## AuBr(001)/P2O5(100) heterojunction
r²SCAN+rVV10 with HSE06 band edges results
VBO (AuBr relative to P2O5): 5.03 eV
CBO (AuBr relative to P2O5): -0.0752 eV

## InGaO3(11-20)/Cu2ZnGeSe4(101) heterojunction
r²SCAN+rVV10 with HSE06 band edges results
VBO (InGaO3 relative to Cu2ZnGeSe4): -2.92 eV
CBO (InGaO3 relative to Cu2ZnGeSe4): -0.42 eV

## CdCl2(0001)/K2PtS2(011) heterojunction
r²SCAN+rVV10 with HSE06 band edges results
VBO (CdCl2 relative to K2PtS2): -3.99 eV
CBO (CdCl2 relative to K2PtS2): -1.53 eV

## BaF2(110)/AlNbO4(110) heterojunction
r²SCAN+rVV10 with HSE06 band edges results
VBO (BaF2 relative to AlNbO4): -2.38 eV
CBO (BaF2 relative to AlNbO4): 1.34 eV

## NaInSe2(01-12)/TaVO5(010) heterojunction
r²SCAN+rVV10 with HSE06 band edges results
VBO (NaInSe2 relative to TaVO5): 1.59 eV
CBO (NaInSe2 relative to TaVO5): -0.12 eV

## RbLaO2(0001)/CaWO4(112) heterojunction
r²SCAN+rVV10 with HSE06 band edges results
VBO (RbLaO2 relative to CaWO4): 4.45 eV
CBO (RbLaO2 relative to CaWO4): 3.61 eV

## trigonal La2O3(01-11)/Cs2O(0001) heterojunction
r²SCAN+rVV10 with HSE06 band edges results
VBO (La2O3 relative to Cs2O): -3.43 eV
CBO (La2O3 relative to Cs2O): -0.428 eV

## AlInP2(100) [zincblende (110)]/Sr3SiO(100) heterojunction
r²SCAN+rVV10 with HSE06 band edges results
VBO (AlInP2 relative to Sr3SiO): -0.79 eV
CBO (AlInP2 relative to Sr3SiO): 0.72 eV

## In2O3(100)/Si2CN4(100) heterojunction
r²SCAN+rVV10 with HSE06 band edges results
VBO (In2O3 relative to Si2CN4): -0.387 eV
CBO (In2O3 relative to Si2CN4): -3.55 eV

## GaF3(01-12)/rhombohedral LaAlO3(0001) heterojunction
r²SCAN+rVV10 with HSE06 band edges results
VBO (GaF3 relative to LaAlO3): -3.12 eV
CBO (GaF3 relative to LaAlO3): -0.601 eV

## Ca2Ge(011)/Ta3N5(001) heterojunction
r²SCAN+rVV10 with HSE06 band edges results
VBO (Ca2Ge relative to Ta3N5): 2.35 eV
CBO (Ca2Ge relative to Ta3N5): 0.81 eV

## LaCuOS(102)/AlAs(110) heterojunction
r²SCAN+rVV10 with HSE06 band edges results
VBO (LaCuOS relative to AlAs): -0.16 eV
CBO (LaCuOS relative to AlAs): 0.72 eV